First-principles data

| Compound | Space group | Method | Remark | r2SCAN+U Boltzmann-transport phonon thermal conductivity anisotropy factor (highest/lowest direction) at T = 300 K | κ_lat along the lowest-conductivity axis (T = 300 K, BTE, r²SCAN+U) [W/mK] | r2SCAN+U direction-averaged lattice thermal conductivity κ_L at 300 K [W/mK] |
|---|---|---|---|---|---|---|
| AgCuF4 | P21/c | Boltzmann equation in r2SCAN+U | without scattering by spins | 1.88 | 1.75 | 2.42 |